Simulation summary

r2SCAN predicts that ThCo2Si2 (space group I4/mmm) has a modulus of elasticity in shear of 92 GPa and a tensile modulus of 232 GPa.
r2SCAN+U gives MgHf5V4F30 (space group R-3, #148) a modulus of elasticity in shear of 19.7 GPa and a tensile modulus of 33 GPa.
r2SCAN gives Be3P2 (space group I-42d, #122) a modulus of elasticity in shear of 78 GPa and a tensile modulus of 182 GPa.
r2SCAN gives EuCN2 (space group Pnma) a modulus of elasticity in shear of 17 GPa and a tensile modulus of 45 GPa.
PBE gives rock-salt NbC (space group Fm-3m) a modulus of elasticity in shear of 205 GPa and a tensile modulus of 502 GPa. In the lab, it shows a shear modulus of 188 GPa (B1, 300 K) and a Young's modulus of 580 GPa.
r2SCAN+rVV10 gives KNb3Te6 (space group P-62m) a modulus of elasticity in shear of 14 GPa and a tensile modulus of 35 GPa.
r2SCAN gives Li5GeN3 (space group C2221, #20) a modulus of elasticity in shear of 68 GPa and a tensile modulus of 162 GPa.
r2SCAN predicts that V4GeSiC2 (space group P-6m2) has a modulus of elasticity in shear of 119 GPa and a tensile modulus of 300 GPa.
r2SCAN gives Li4SiO4 (space group Cmcm) a modulus of elasticity in shear of 59.8 GPa and a tensile modulus of 149 GPa. Experiment gives Li4SiO4 (P21/m) a Young's modulus of 138 GPa (ceramic).
PBE gives TiTaO4 (space group Cmmm, #65) (treated as non-magnetic) a modulus of elasticity in shear of 96 GPa and a tensile modulus of 250 GPa.
PBE predicts that Na2SeO4 (space group Fddd, #70) has a modulus of elasticity in shear of 19.6 GPa and a tensile modulus of 50 GPa.
r2SCAN gives B2 RuGa a modulus of elasticity in shear of 103 GPa and a tensile modulus of 269 GPa.